DFT results

According to DFT (LDA), Rh4Sn3Pb5 in P-43m has a cell volume V (12 atoms) of 265.8 Å³.

According to DFT-HSE06, AuInNb in P6₃/mmc, #194 has a cell volume V (Z = 2) of 111.9 Å³.

According to r2SCAN+rVV10, CuF₄Sr in I4/mcm, #140 has a cell volume V (24 atoms) of 334.1 Å³.

At the r2SCANh level, AuNaO₂ in C2/m, #12 shows a cell volume V (8 atoms) of 105.8 Å³ and a volume per atom of 13.23 Å³.

According to DFT-PBE, KLaO₆Sn₂ in P4/mmm, #123 has a cell volume V of 137.8 Å³ and a number of atoms in the cell of 10.

At the r2SCAN+U+rVV10 level, BiCl₆Cu₂ in C2, #5 shows a cell volume V (36 atoms) of 885.2 Å³.

At the DFT-PBE level, AlGa₃N₆Sc₂ in Cm, #8 shows a cell volume V of 257.0 Å³, a number of atoms in the cell of 24 and a volume per atom of 10.71 Å³.

At the DFT-r2SCAN level, B₄CoTh in P4/mmm, #123 shows a cell volume V of 63.18 Å³ and a number of formula units Z of 1.